Calculated properties

Q: What does r2SCAN+rVV10 and r2SCAN give for CuAu-I ordered In0.5Ga0.5As?
A: The mean electronic permittivity is 12.61.

Q: What does r2SCAN+rVV10 and r2SCAN give for BiAsSe3 (space group R3m)?
A: The mean electronic permittivity is 21.10.